Calculated properties

| Formula | Symmetry | Theory | M_tot [μB per formula unit] |
|---|---|---|---|
| TiSn2O4 | P4_2/mbc | HSE06 | 0.00 |